Simulation summary

[HSE06+SOC] In3AlSb4 in I-42m: number density of carriers of each sign without doping at 600 K = 9e+15 cm⁻³, number density of carriers of each sign without doping at 900 K = 1.7e+17 cm⁻³